wurtzite gallium arsenide by PBE+D3(BJ) → unit cell volume (Z = 2) 93.21 Å³
(NH4)2CuBr4·2H2O (P42/mnm) by r2SCAN+rVV10 → unit cell volume 505.7 Å³, number of formula units Z 2
mohite (dicopper tin trisulfide) by PET-OMAD-S (machine-learned potential) → unit cell volume 468.4 Å³, number of formula units Z 4
W₂MoSiC₄ (P3m1) by r2SCAN → unit cell volume (8 atoms) 96.97 Å³, volume per atom 12.12 Å³
baddeleyite titanium dioxide by r2SCAN → unit cell volume 116.1 Å³, number of atoms in the cell 12
CsInTe₂ (C2/c) by r2SCAN+D3 → unit cell volume (64 atoms) 2770 Å³
CuGaSe₂ (copper gallium diselenide) (P3m1) by PBEsol → unit cell volume 90.00 Å³, number of formula units Z 1
WReS4 (Pm) by optB88-vdW → unit cell volume (Z = 2) 225.9 Å³, volume per atom 18.82 Å³